formula	space group	theory	result
C14H13PS	#4	r2SCAN+rVV10	minimum carbon–hydrogen bond distance d_min 1.08 Å; first-neighbor distance r(C–C) 1.39 Å; minimum carbon–phosphorus bond distance d_min 1.80 Å; minimum phosphorus–sulfur bond distance d_min 1.96 Å
Cr2Se3	C2/m	DFT (r2SCAN)	minimum chromium–selenium bond distance d_min 2.46 Å
SnGeSe4	#112	r2SCAN+rVV10	minimum germanium–selenium bond distance d_min 2.37 Å; minimum tin–selenium bond distance d_min 2.55 Å
K6BaI8	#225	r2SCAN+rVV10	minimum barium–iodine bond distance d_min 3.43 Å; minimum potassium–iodine bond distance d_min 3.51 Å
YPuS3	#62	DFT (r2SCAN)	minimum yttrium–sulfur bond distance d_min 2.76 Å; minimum plutonium–sulfur bond distance d_min 2.77 Å
YCu3Pd4O12	#204	r2SCAN+U	minimum copper–oxygen bond distance d_min 1.95 Å; minimum palladium–oxygen bond distance d_min 2.01 Å; minimum yttrium–oxygen bond distance d_min 2.56 Å
NiZn	#12	DFT (r2SCAN)	minimum nickel–zinc bond distance d_min 2.48 Å
LiBaScF6	#163	DFT (r2SCAN)	minimum scandium–fluorine bond distance d_min 2.02 Å; minimum lithium–fluorine bond distance d_min 2.04 Å; minimum barium–fluorine bond distance d_min 2.62 Å